Within LDA, CuAu$_2$Sc$_3$ [P4/mmm, tetragonal] is found to have a volume of the conventional unit cell of 105.6 Å³, a number of atoms in the cell of 6 and a volume per atom of 17.60 Å³.
InCoNb$_2$S$_2$ [Pm, monoclinic] was studied in PET-OMat-S (machine-learned potential), where its volume of the conventional unit cell equals 100.3 Å³ and its number of formula units Z equals 1.
MnKTe$_2$ [I$\bar{4}$m2, tetragonal] was studied in r2SCAN+rVV10, where its volume of the conventional unit cell (Z = 2) equals 261.6 Å³.
Within AM05, Ba3ZnO [Pm-3m] is found to have a volume of the conventional unit cell (5 atoms) of 157.7 Å³.
monoclinic double perovskite NbScSr$_2$O$_6$ was studied in r²SCAN, where its volume of the conventional unit cell equals 261.8 Å³, its number of formula units Z equals 2 and its volume per atom equals 13.09 Å³.
Within PET-OMat-S (machine-learned potential), AlTa [P2$_1$3, cubic] is found to have a volume of the conventional unit cell (8 atoms) of 138.8 Å³.
Within GGA-PBEsol, SiGe$_2$S$_6$ [Fdd2, orthorhombic] (remark: doubtful: two programs disagree under PBEsol) is found to have a volume of the conventional unit cell of 1938 Å³ and a number of atoms in the cell of 72.
In$_3$GaP$_3$As [Pm, monoclinic] was studied in PET-OMat-S (machine-learned potential), where its volume of the conventional unit cell (8 atoms) equals 206.2 Å³ and its volume per atom equals 25.77 Å³.
famatinite (Cu$_3$SbS$_4$) was studied in AM05, where its volume of the conventional unit cell (16 atoms) equals 310.5 Å³.
Within PET-MAD-S 1.6 (machine-learned potential), Pb$_4$PdPtBa$_2$ [Amm2, orthorhombic] is found to have a volume of the conventional unit cell (Z = 2) of 466.3 Å³.
Within r²SCAN, BiY$_2$O$_2$ [I4/mmm, tetragonal] is found to have a volume of the conventional unit cell (10 atoms) of 201.9 Å³.
Hg$_6$MgSe$_5$Te$_2$ [R3m, rhombohedral] was studied in GGA-PBEsol, where its volume of the conventional unit cell (hexagonal axes, 42 atoms) equals 1272 Å³.
Ga$_4$NAs$_3$ [P3m1, trigonal] was studied in PBE+D4, where its volume of the conventional unit cell (Z = 1) equals 159.9 Å³.
CsAgSe [P4/nmm] was studied in r²SCAN, where its volume of the conventional unit cell (Z = 2) equals 185.2 Å³ and its volume per atom equals 30.86 Å³.
Within LDA, Ga2AlAsTe3 [Cm] is found to have a volume of the conventional unit cell (Z = 2) of 385.7 Å³.
Within PET-OMat-S+D3(BJ) (machine-learned potential), InGa3Te3S [Cm] is found to have a volume of the conventional unit cell of 463.2 Å³ and a number of atoms in the cell of 16.